First-principles data

VW8 (I4/mmm)
functional: r2SCAN
electrons per atom (filled shells, V 3d): 3.9
band centre from the Fermi level (filled shells, V 3d): -1.96 eV
electrons per atom (filled shells, W 5d): 4.9
band centre from the Fermi level (filled shells, W 5d): -3.04 eV

Rb2Sb4O11 (C2/m)
functional: r2SCAN
electrons per atom (filled shells, O 2p): 5.1
band centre from the valence band top (filled shells, O 2p): -1.98 eV

Hf2Pd2Ge (P4/mbm)
functional: r2SCAN
electrons per atom (filled shells, Hf 5d): 2.9
band centre from the Fermi level (filled shells, Hf 5d): -2.93 eV
electrons per atom (filled shells, Pd 4d): 9.1
band centre from the Fermi level (filled shells, Pd 4d): -4.33 eV
electrons per atom (filled shells, Ge 4s): 1.5
band centre from the Fermi level (filled shells, Ge 4s): -8.85 eV

Hf2V2O8(SO4) (Cc)
functional: r2SCAN
electrons per atom (filled shells, O 2p): 4.8
band centre from the valence band top (filled shells, O 2p): -2.26 eV

Ta2Nb6V (P-1)
functional: r2SCAN
electrons per atom (filled shells, Ta 5d): 4.0
band centre from the Fermi level (filled shells, Ta 5d): -1.70 eV
electrons per atom (filled shells, Nb 4d): 4.3
band centre from the Fermi level (filled shells, Nb 4d): -1.70 eV
electrons per atom (filled shells, V 3d): 3.8
band centre from the Fermi level (filled shells, V 3d): -1.34 eV

Ni6RuGa (Fmmm)
functional: r2SCAN
electrons per atom (filled shells, Ga 4p): 2.6
band centre from the Fermi level (filled shells, Ga 4p): -4.35 eV

La2RhIr3 (R-3m)
functional: r2SCAN
electrons per atom (filled shells, La 5d): 2.2
band centre from the Fermi level (filled shells, La 5d): -2.98 eV
electrons per atom (filled shells, La 4f): 0.3
band centre from the Fermi level (filled shells, La 4f): -1.97 eV
electrons per atom (filled shells, Rh 4d): 8.2
band centre from the Fermi level (filled shells, Rh 4d): -2.44 eV

Rb3BiO3 (P213)
functional: r2SCAN
electrons per atom (filled shells, O 2p): 5.2
band centre from the valence band top (filled shells, O 2p): -1.02 eV

NaClO4·H2O (C2/c)
functional: r2SCAN
electrons per atom (filled shells, H 1s): 0.3
band centre from the valence band top (filled shells, H 1s): -6.07 eV
electrons per atom (filled shells, Cl 3p): 1.4
band centre from the valence band top (filled shells, Cl 3p): -7.15 eV
electrons per atom (filled shells, O 2p): 4.8
band centre from the valence band top (filled shells, O 2p): -2.65 eV

ZrTe2 (P63mc)
functional: r2SCAN+rVV10
electrons per atom (filled shells, Zr 4d): 2.8
electrons per atom (filled shells, Te 5s): 1.8
band centre from the Fermi level (filled shells, Te 5s): -11.12 eV
electrons per atom (filled shells, Te 5p): 4.4
band centre from the Fermi level (filled shells, Te 5p): -2.69 eV

NaTiVCl6 (C2/c)
functional: r2SCAN+U
electrons per atom (filled shells, Ti 3d): 2.4
band centre from the valence band top (filled shells, Ti 3d): -3.00 eV
electrons per atom (filled shells, V 3d): 3.6
band centre from the valence band top (filled shells, V 3d): -0.91 eV
electrons per atom (filled shells, Cl 3p): 5.5
band centre from the valence band top (filled shells, Cl 3p): -3.67 eV

C16H12Cl4N2 (P21/c)
functional: r2SCAN+rVV10
electrons per atom (filled shells, Cl 3p): 5.0
band centre from the valence band top (filled shells, Cl 3p): -3.71 eV

La4N2TeSe2 (C2/m)
functional: r2SCAN+rVV10
electrons per atom (filled shells, Te 5s): 1.7
band centre from the valence band top (filled shells, Te 5s): -10.04 eV
electrons per atom (filled shells, Te 5p): 4.5
band centre from the valence band top (filled shells, Te 5p): -1.69 eV
electrons per atom (filled shells, Se 4p): 4.7
band centre from the valence band top (filled shells, Se 4p): -1.62 eV

Ti4V2Ge3C3 (C2/c)
functional: r2SCAN
electrons per atom (filled shells, Ti 3d): 2.9
band centre from the Fermi level (filled shells, Ti 3d): -2.82 eV
electrons per atom (filled shells, V 3d): 3.9
band centre from the Fermi level (filled shells, V 3d): -2.68 eV
electrons per atom (filled shells, Ge 4s): 1.5
band centre from the Fermi level (filled shells, Ge 4s): -8.98 eV

Ca2NiZn2 (C2/m)
functional: r2SCAN
electrons per atom (filled shells, Ni 3d): 9.2
band centre from the Fermi level (filled shells, Ni 3d): -1.57 eV
electrons per atom (filled shells, Zn 3d): 10
band centre from the Fermi level (filled shells, Zn 3d): -7.33 eV

K2ReCl4F2 (I4/mmm)
functional: r2SCAN+rVV10
electrons per atom (filled shells, F 2p): 5.6
band centre from the valence band top (filled shells, F 2p): -4.57 eV